First-principles data

r2SCAN+rVV10 shifted to the HSE06 gap run on Ca2PBr (R-3m) finished: long-wavelength index of refraction = 2.29, clamped-ion dielectric permittivity ε(∞) = 5.23, real refractive index (589 nm) = 2.49, zero-frequency electronic birefringence Δn(0) = 0.039, optical birefringence at 589 nm = 0.099, direct-transition absorption onset at α = 1 × 10⁴ cm⁻¹ = 2.65 eV
r2SCAN+rVV10 run on Rh3Rb2Se4 (Fmmm) finished: total magnetic moment per atom = 0.00 μB/atom
r²SCAN run on zinc-blende AlP (F-43m) finished: NLO coefficient d_powder = 13.7 pm/V, largest second-harmonic generation d coefficient for all-parallel polarisations = 18.7 pm/V, refractive index n = 2.706, Miller's ratio = 0.054 pm/V [measured: refractive index 3 (zincblende, 298 K)]
r²SCAN run on VMn2Se4 (C2/m), temperature: 300 K finished: 3rd-order/2nd-order force ratio in percent for thermal displacements with classical statistics = 21, percentage contribution of four-phonon processes to the scattering of heat-carrying phonons = 8, off-diagonal contribution to lattice thermal conductivity in percent = 8
r2SCAN+rVV10 shifted to the HSE06 gap run on Au2TlRbS2 (Amm2) finished: long-wavelength index of refraction = 2.53, clamped-ion dielectric permittivity ε(∞) = 6.39, real refractive index (589 nm) = 2.79, zero-frequency electronic birefringence Δn(0) = 0.319, optical birefringence at 589 nm = 0.332, direct-transition absorption onset at α = 1 × 10⁴ cm⁻¹ = 2.08 eV
r2SCAN with HSE06 band edges run on Al2C3N6 (R-3c), Si on the N site (remark: further charges may be stable) finished: number of unpaired electrons in the +3 charge state = 0.00, number of unpaired electrons in the +1 charge state = 0.00, number of unpaired electrons in the 0 charge state = 1, number of unpaired electrons in the -1 charge state = 0.00
r²SCAN run on ZnPt9V2 (P4/mmm) (remark: metallic, and in good metals electrons carry most of the heat) finished: bulk/shear modulus ratio = 2.43, compressional wave velocity = 4.63 km s⁻¹, transverse wave speed c_T = 2.39 km s⁻¹, average sound velocity = 2.67 km s⁻¹, Debye temperature = 324 K, minimum lattice thermal conductivity κ_min = 0.87 W m-1 K-1
r²SCAN run on ZrNi2Sb (P6_3/mmc), neutral Zr-site vacancy, under zirconium-rich conditions finished: E_f = 3.75 eV
r2SCAN with HSE06 band edges run on AlGa3O6 (R-3), Si on the Al site (remark: further charges may be stable) finished: (+/0) CTL above the VBM = 5.25 eV, donor ionization energy (+/0) = 0.02 eV
r2SCAN+rVV10 run on Cs5BrCl4 (I4/m) finished: K_0 = 16 GPa
r2SCAN+rVV10 with HSE06 band edges run on Sn2HgMgAs4 (I-4), Sn-site vacancy, crystallographic site 2d, (x, y, z) = (0, 0.5, 0.75) finished: (2+/0) CTL above the VBM = 0.05 eV, (2+/0) CTL below the CBM = 0.40 eV
r²SCAN run on PdLa3O6 (R-3) finished: root-mean-square displacement of lanthanum along the c axis at 298 K = 0.075 Å, 298 K rms displacement ⟨u_⊥c²⟩^(1/2) of lanthanum atoms = 0.068 Å, root-mean-square displacement of palladium along the c axis at 298 K = 0.069 Å, 298 K rms displacement ⟨u_⊥c²⟩^(1/2) of palladium atoms = 0.061 Å, root-mean-square displacement of oxygen along the c axis at 298 K = 0.092 Å, 298 K rms displacement ⟨u_⊥c²⟩^(1/2) of oxygen atoms = 0.083 Å
vdW-DF-cx run on Au2Cu2Sn (I4mm) (remark: doubtful: it relaxed to a cell whose proportions differ from the given one's by over 8%) finished: volume per atom = 16.5 Å^3/atom
r2SCAN+U run on Li3Ni2C4O12 (P1) finished: calculated minimum direct band gap = 0.36 eV
r2SCAN+rVV10 shifted to the HSE06 gap run on Tl4ICl3 (Cmmm) finished: long-wavelength index of refraction = 2.18, clamped-ion dielectric permittivity ε(∞) = 4.76, real refractive index (589 nm) = 2.31, zero-frequency electronic birefringence Δn(0) = 0.006, optical birefringence at 589 nm = 0.010, direct-transition absorption onset at α = 1 × 10⁴ cm⁻¹ = 2.93 eV
HSE06 run on Zn3AuY2 (P4mm) finished: calculated band gap = 0.00 eV